Sn₂Si₃C₄Ge (#44) by GGA-PBEsol => volume of the unit cell 282.7 Å³, number of formula units Z 2, volume per atom 14.14 Å³
Pt₃AlNi₄ (#25) by GGA-PBEsol => volume of the unit cell (8 atoms) 101.1 Å³